A neutral vacancy on the scandium sublattice (VSc) (site 1 of 2) in Sc2In3GaN6 in Pm, no. 6 (24-atom host supercell) was studied in HSE06, where its calculated gap between filled and empty levels equals 0.000 eV, its net spin moment of the cell equals 3 μB and its largest spin moment on one atom equals 0.558 μB.
BaSrPt in F-43m, no. 216 was studied in r2SCANh (remark: doubtful), where its calculated gap between filled and empty levels equals 0.139 eV.
Within r2SCAN, a substitutional tin impurity at the indium site (SnIn) (site 2 of 2) in In3GaN4 in I-42m, no. 121 (Sn doping level: 8.33%) is found to have a calculated gap between filled and empty levels of 0.000 eV.
Within HSE06, a substitutional nickel impurity at the nitrogen site (NiN) in pyrite-type SiN2 (sublattice concentration 1/32) is found to have a calculated gap between filled and empty levels of 2.367 eV, a net spin moment of the cell of 1 μB and a largest spin moment on one atom of 0.441 μB.
A substitutional manganese impurity at the tantalum site (MnTa) in tantalum phosphide in I41md, no. 109 (Mn doping level: 25%) was studied in r2SCAN (remark: doubtful: the moment doesn't fit the electron count, so bands are partly filled on this k-mesh), where its calculated gap between filled and empty levels equals 0.000 eV.
A substitutional chromium impurity at the silver site (CrAg) in silver zinc tin sulfide in I-42m, no. 121 (Cr doping level: 25%) was studied in PBEsol+SOC (remark: doubtful: the moment doesn't fit the electron count, so bands are partly filled on this k-mesh), where its calculated gap between filled and empty levels equals 0.000 eV.
A neutral Ga-on-In antisite (site 1 of 5) in In5Ga2PSb6 in Cm (42-atom cell) was studied in r2SCANh, where its calculated gap between filled and empty levels equals 0.179 eV.
Ba4Mg2AsO5 in C2, no. 5 (short dopant–dopant distance) was studied in HISS (remark: doubtful: the moment doesn't fit the electron count, so bands are partly filled on this k-mesh), where its calculated gap between filled and empty levels equals 0.000 eV, its net spin moment of the cell equals 1 μB and its largest spin moment on one atom equals 0.312 μB.
Within PBEsol, a neutral vacancy on the arsenic sublattice (VAs) (site 4 of 7) in In3Al4As7 in Cm, no. 8 (42-atom host supercell) is found to have a calculated gap between filled and empty levels of 0.000 eV.
Zn substituting for Ti in ramsdellite TiO2 in Pnma (1 in 8) was studied in TM, where its calculated gap between filled and empty levels equals 0.481 eV.
Within r2SCAN+D3(BJ)-ATM, a neutral vacancy on the zirconium sublattice (VZr) in ZrTiSi2Se2 in P4mm, no. 99 (48-atom host supercell) is found to have a calculated gap between filled and empty levels of 0.000 eV.
Within HSE12s+SOC, In2Ga4P3Sb3 in P3m1, no. 156 is found to have a calculated gap between filled and empty levels of 0.090 eV.